First-principles data

Task: estimate the r²SCAN result for HfCa<sub>6</sub>O<sub>8</sub> in Fm-3m.
Answer: V(300 K) 14.62 Å^3/atom, density at room temperature 4.14 g/cm3, B<sub>static</sub> 109 GPa, bulk modulus at 0 K 106 GPa, bulk modulus at room temperature 104 GPa and heat capacity C<sub>p</sub> at room temperature 314 J/(mol K)

Q: What does r²SCAN give for Pt<sub>9</sub>Mn<sub>2</sub>Sc in P4/mmm?
A: The energy above the hull (EAH) is 5 meV/atom, the cohesive energy is 5.84 eV per atom, the density of states at the Fermi level is 0.76 per eV per atom, the Sommerfeld parameter γ from the bare DOS at E<sub>F</sub> is 21.6 mJ/(mol K²), the calculated density is 17.37 g/cm3 and the heat of formation with spin-orbit effects included is -0.686 eV per atom.